Compound & Space group & System & measured & Theory & Result \\
\hline
tetragonal CrSi$_2$ & I4/mmm, no. 139 & - & CrSi2 (P6222): shear modulus 147 GPa, Young's modulus 354.6 GPa & r2SCAN meta-GGA & modulus of rigidity (G) 191 GPa; Young's modulus of elasticity 442 GPa \\
hexagonal CuF$_3$ & P6$_3$22, no. 182 & (10$\bar{1}$0) in-plane biaxial strain of -2% & - & BLYP+D3(BJ) & lowest zone-centre optic mode frequency (negative when imaginary) 147.1 1/cm \\
Co4Si & I4/m & spins parallel & - & WC & calculated E$_{gap}$ 0.00 eV \\
orthorhombic AsInO$_3$ & Pna2$_1$, no. 33 & - & - & HSE06 hybrid DFT & calculated lowest direct band-gap energy E$_{dir}$ 3.799 eV \\
Cs6NbF12 & R-3 & - & - & HSE06 hybrid DFT & largest absolute integrated magnetization in any F atomic sphere 0.15 μB \\
tetragonal F$_6$LiNiRb$_2$ & I4/mmm, no. 139 & - & - & r2SCAN+U & V/N 13.5 Å³/atom \\
hexagonal CaPbPd & P$\bar{6}$2m, no. 189 & - & - & r2SCAN meta-GGA & modulus of rigidity (G) 25.9 GPa; Young's modulus of elasticity 68.5 GPa; Poisson's ratio (μ) 0.32; D$_{calc}$ 8.43 g/cm³; hydrostatic bulk modulus 62.4 GPa; universal anisotropy index A^U 1.4 \\
NbNi4Pd & F-43m & - & - & r2SCAN meta-GGA & magnetic moment 0.14 μ_B/atom \\
monoclinic Cu$_2$GdO$_4$ & C2/c, no. 15 & - & - & r2SCAN meta-GGA & calculated E$_{gap}$ 0.42 eV \\
triclinic C$_4$H$_4$Mn$_3$O$_{10}$P$_2$ & P$\bar{1}$, no. 2 & - & - & r2SCAN+U+rVV10 & mean atoms-in-molecules (AIM) charge on Mn 1.61 e; mean atoms-in-molecules (AIM) charge on H 0.10 e; mean atoms-in-molecules (AIM) charge on C 0.52 e; mean atoms-in-molecules (AIM) charge on P 3.66 e; mean atoms-in-molecules (AIM) charge on O -1.46 e \\
orthorhombic In$_2$O$_3$Ti & Pnma, no. 62 & - & - & r2SCAN+U shifted to the HSE06 gap & n$_a$(589 nm) 3.03; refractive index at 589 nm for light polarized along b 3.51; n$_c$(589 nm) 3.48 \\
orthorhombic H$_8$HfYb$_2$ & Imm2, no. 44 & - & - & HSE06 hybrid DFT & calculated direct gap E$_g$^dir 1.49 eV; calculated E$_{gap}$ with SO coupling 0.80 eV; calculated spin-orbit-corrected direct band-gap energy 1.01 eV \\
tetragonal CaF$_4$Gd$_2$S$_2$ & I4/mmm, no. 139 & - & - & r2SCAN meta-GGA & VB1–VB2 splitting in the spin channel of the VBM 0.00 eV \\
monoclinic C$_2$H$_6$Hg$_2$O$_6$Se$_2$ & C2/c, no. 15 & P = 6 GPa & - & r2SCAN+D3(BJ) & hole eff. mass (directional harmonic avg.) 1.694 mₑ \\
rhombohedral N$_4$Si$_2$Zr & R$\bar{3}$, no. 148 & - & - & r2SCAN meta-GGA & magnetic moment 0.00 μ_B/atom \\
monoclinic C$_{18}$H$_4$N$_2$O$_4$ & P2$_1$/c, no. 14 & - & - & r2SCAN+rVV10 shifted to the HSE06 gap & n$_∞$ 1.96; ε$_∞$ 3.83; refractive index at 589 nm 2.11; static electronic birefringence 0.613; optical birefringence at 589 nm 0.779; photon energy at which the direct absorption coefficient reaches 1 μm⁻¹ 2.51 eV \\